Computed values

GeS2 [C2/c, #15] / r2SCAN+rVV10, harmonic / min. optical phonon freq. at Γ (DFT-r2SCAN, neg. if imag.) 26 cm^-1 / r2SCAN maximum zone-center phonon frequency without the nonanalytic correction 481 cm^-1 / r2SCAN minimum phonon frequency ω_min over cell-doubling modes (< 0 if imaginary) -22 cm^-1 / wavenumber of the largest imaginary mode at the r²SCAN level (written as negative, 0 if absent) -22 cm^-1 / phonon cutoff frequency from r2SCAN 481 cm^-1
Ga(IO3)3 [P6_3, #173] / r2SCAN, harmonic / min. optical phonon freq. at Γ (DFT-r2SCAN, neg. if imag.) 70 cm^-1 / r2SCAN maximum zone-center phonon frequency without the nonanalytic correction 833 cm^-1 / r2SCAN minimum phonon frequency ω_min over cell-doubling modes (< 0 if imaginary) 36 cm^-1 / wavenumber of the largest imaginary mode at the r²SCAN level (written as negative, 0 if absent) 0 cm^-1 / phonon cutoff frequency from r2SCAN 843 cm^-1 / average phonon frequency (r2SCAN) 356 cm^-1
SrSi6N8 [Imm2, #44] / r2SCAN, harmonic / min. optical phonon freq. at Γ (DFT-r2SCAN, neg. if imag.) 84 cm^-1 / r2SCAN maximum zone-center phonon frequency without the nonanalytic correction 1118 cm^-1 / r2SCAN minimum phonon frequency ω_min over cell-doubling modes (< 0 if imaginary) 44 cm^-1 / wavenumber of the largest imaginary mode at the r²SCAN level (written as negative, 0 if absent) 0 cm^-1 / phonon cutoff frequency from r2SCAN 1177 cm^-1 / average phonon frequency (r2SCAN) 561 cm^-1
Li3Ni7TiO11 [P1, #1] / harmonic phonons (r2SCAN, with PBEsol+U's Born charges) / min. optical phonon freq. at Γ (DFT-r2SCAN, neg. if imag.) 150 cm^-1 / r2SCAN maximum zone-center phonon frequency without the nonanalytic correction 642 cm^-1 / r2SCAN minimum phonon frequency ω_min over cell-doubling modes (< 0 if imaginary) 82 cm^-1 / wavenumber of the largest imaginary mode at the r²SCAN level (written as negative, 0 if absent) 0 cm^-1 / phonon cutoff frequency from r2SCAN 658 cm^-1 / average phonon frequency (r2SCAN) 342 cm^-1
Sc3BiAs [Pnma, #62] / r2SCAN, harmonic / min. optical phonon freq. at Γ (DFT-r2SCAN, neg. if imag.) 61 cm^-1 / r2SCAN maximum zone-center phonon frequency without the nonanalytic correction 243 cm^-1 / r2SCAN minimum phonon frequency ω_min over cell-doubling modes (< 0 if imaginary) 40 cm^-1 / wavenumber of the largest imaginary mode at the r²SCAN level (written as negative, 0 if absent) 0 cm^-1 / phonon cutoff frequency from r2SCAN 245 cm^-1 / average phonon frequency (r2SCAN) 158 cm^-1